Crystal & Space group & Case & experimental value & Method & Remark & Result \\
\hline
hexagonal SiP & #186 & - & - & HSE06+D3(BJ) & - & DOS near EF (about ±0.2 eV) 0.242 states/eV per atom; mean magnitude of the group velocity on the Fermi surface 8.660 10⁵ m/s; E − E(R-3m) 199.8 meV/atom \\
orthorhombic intermetallic Ta₃NbW₄ & #47 & - & - & r²SCAN & - & average volume per atom 16.8 Å³ per atom \\
tetragonal intermetallic Ca₅Au₂Ga & #140 & - & - & r²SCAN & - & avg. Bader vol. (Ca) 16.9 Å³; avg. Bader vol. (Au) 40.5 Å³; avg. Bader vol. (Ga) 60.5 Å³ \\
orthorhombic intermetallic ScPtAl₂ & #63 & - & - & r²SCAN & - & principal EFG component Vzz at the Sc site -4.22 ×10²¹ V/m²; (Vxx − Vyy)/Vzz at the Sc site 0.81; absolute value of the nuclear quadrupole coupling constant of scandium 22.4 MHz; position of the highest-frequency peak in the scandium NQR spectrum 4.47 MHz; principal EFG component Vzz at the Al site 1.50 ×10²¹ V/m²; (Vxx − Vyy)/Vzz at the Al site 0.13 \\
MgPdF6 & R-3 & at 300 K & - & r²SCAN & - & κ_lat (a axis) 9.0 W/m-K; lattice thermal conductivity κl in the b direction 9.0 W/m-K; κL,c 13 W/m-K \\
PbFI/HfSSe bilayer & - & - & - & r²SCAN+rVV10 with HSE06 band edges & - & conduction band offset of PbFI with respect to HfSSe 0.575 eV \\
tetragonal silver mercury gallium telluride AgHg₂GaTe₄ & #121 & - & - & r²SCAN+rVV10 & - & shear modulus 15 GPa; Young's modulus 41 GPa \\
rhombohedral LiNbTeO₆ & #146 & - & - & GGA-PBEsol & - & frequency of the lowest Γ-point optical mode (negative values denote imaginary frequencies) 167.3 cm-1; mean electronic dielectric constant ε∞ 5.225; direction-averaged lattice contribution to the thermal conductivity at room temperature 10.49 W/m-K; κL (⊥ c, 300 K) 9.480 W/m-K; c-axis lattice thermal conductivity at room temperature 12.50 W/m-K; κl,avg (300 K, no isotope scattering) 10.56 W/m-K \\
rhombohedral Sb & #166 & - & density = 6.69 g/cm³ (300 K) & rev-vdW-DF2 & - & mass density 6.45 g cm⁻³; electronic DOS g(EF) 0.08 per eV per atom \\
monoclinic POFCl₂ & #14 & pressurized to 2 GPa & - & G0W0+BSE & - & exciton binding energy (lowest direct state) 2.594 eV; E_opt (first bright exciton) 7.151 eV; real part of the complex refractive index at 589 nm with excitonic effects 1.643 \\
non-crystalline In₈Ge₂₀Se₇₂ & - & - & - & r²SCAN+rVV10 & a learned potential made the glass; this method failed its lab check; its conductivities tend to be low & 600 K thermal conductivity by the Allen-Feldman (AF) method 0.145 W/m-K \\
AgInTe2 & I-42d & (110) surface, ending in AgInTe2 over AgInTe2 & - & r²SCAN+rVV10 & - & Δz of surface Ag (positive away from the slab center) -0.72 Å; Δz of surface In (positive away from the slab center) -0.66 Å \\
Im-3m Cr(111) on P63/mmc Ti2GaC(0001) & - & - & - & r²SCAN+rVV10 & - & minimum interfacial distance 2.51 Å \\
interface of AlGaN (18.75% Al) with InGaN (6.25% In) on GaN(0001) & - & - & - & HSE06 + spin-orbit coupling & this method failed a lab check: barrier for holes & valence band offset of Al₀.₁₈₇₅Ga₀.₈₁₂₅N with respect to In₀.₀₆₂₅Ga₀.₉₃₇₅N -0.224 eV \\
tetragonal Cs₈Au₅At & #82 & - & - & r²SCAN & - & electronic density of states at the Fermi level N(EF) 0.85 per eV per atom \\
TaPt3Se8 & P-3m1 & neutral Pt vacancy (site 1 of 2), 36-atom cell & - & MS1 & - & DOS near EF (about ±0.4 eV) 0.420 states/eV per atom \\
TbTmMgS4 & Imma & - & - & r²SCAN & - & ΔEf -2.19 eV atom⁻¹ \\
monoclinic Co₃(PO₄)₂·8H₂O & #12 & - & - & r²SCAN+U+rVV10 & - & band gap pressure coefficient -22.1 meV/GPa; computed change in band gap per unit volumetric strain 1.09 eV; computed volume deformation potential of the minimum direct band gap 0.45 eV; logarithmic volume derivative of the magnetic moment 0.00; bulk modulus 49.2 GPa \\
tetragonal silver copper oxide Ag₂Cu₂O₃ & #141 & - & Ag2Cu2O3 (I41/amd): optical gap = 2.2 eV (direct, RF sputtered film) & HSE & - & computed direct band gap 2.30 eV \\
rhombohedral calcium scandium titanium oxide CaSc₂TiO₆ & #146 & Sc-site vacancy, 3a (0, 0, 0.72) & - & r²SCAN with HSE06 band edges & further charges may be stable & unpaired-electron count n_unp at a net charge of +3 0.00; unpaired-electron count n_unp at a net charge of +2 1; unpaired-electron count n_unp at a net charge of +1 2; unpaired-electron count n_unp at a net charge of 0 1; unpaired-electron count n_unp at a net charge of -3 0.00 \\
monoclinic lithium promethium erbium selenide Li₂PmErSe₄ & #10 & - & - & r²SCAN & - & minimum Li–Se interatomic distance 2.82 Å; minimum Er–Se interatomic distance 2.84 Å; minimum Pm–Se interatomic distance 2.91 Å \\
Ag2Mg2F7 & Fd-3m & - & - & r²SCAN & - & electronic density of states at the Fermi level N(EF) 0.22 per eV per atom \\
rhombohedral strontium titanium niobium oxide Sr₄Ti₃Nb₂O₁₅ & #166 & - & - & r²SCAN & - & mass density 5.04 g cm⁻³; energy above the convex hull of competing phases 31 meV/atom; cohesive energy (E_coh) 6.50 eV atom⁻¹ \\
Cs2PdH4 & P42/mnm & +3.6% uniaxial strain along [001], other dimensions held & - & HSE06+BSE & - & E_opt (first bright exciton) 2.966 eV \\